We ran HSE06 on Zn3Ta14S24 [P1] and found that its calculated minimum direct energy gap is 0.29 eV, its calculated band gap including spin-orbit coupling is 0.08 eV and its calculated spin-orbit-corrected direct band-gap energy is 0.30 eV.

When Y4Mo2Si3C3 [C2/c] is calculated with r2SCAN, the Y 4d electron count per atom (filled states) is 2.1, the Mo 4d electron count per atom (filled states) is 5.1, the EF-referenced center of mass of the occupied Mo 4d partial DOS is -3.08 eV, the Si 3p electron count per atom (filled states) is 2.9, the EF-referenced center of mass of the occupied Si 3p partial DOS is -3.38 eV and the C 2p electron count per atom (filled states) is 3.2.

When Ga on Cu's site in AgCuGa2Se4 [I-4] is calculated with HSE06 (remark: further charges may be stable), the (2+/0) defect level above the top of the valence band is 1.12 eV and the (2+/0) defect level below the bottom of the conduction band is 0.18 eV.

We ran PBEsol+DMFT on WMo3Se2Te6 [Cm] and found that its largest screened d-shell local moment in the paramagnetic phase is 0.089 μ_B and its maximum short-time (τ = 0) d-shell moment is 1.787 μ_B.

When SnSbF5 [Cc] is calculated with r2SCAN, the C44 is 14.1 GPa, the C55 is 14.3 GPa, the C66 is 5.4 GPa, the C15 is 16.0 GPa, the C25 is -1.5 GPa and the C35 is 8.0 GPa.

We ran r2SCAN+rVV10 with HSE06 band edges on P-4m2 HgCdTe2(100) [zincblende (110)] on Pnna GeAsSe(001) and found that its VBO (HgCdTe2 relative to GeAsSe) is 0.894 eV and its CBO (HgCdTe2 relative to GeAsSe) is -0.951 eV.

When the (110) TmNi4Cd surface [F-43m] (terminated by half a layer of Ni over TmNi2Cd) is calculated with r2SCAN, the surface energy is 1.98 J m-2.

We ran HSE06 on the (11-20) CuCoS2 surface [R-3m] (slab thickness = 11.6 Å) and found that its calculated minimum direct energy gap is 1.512 eV.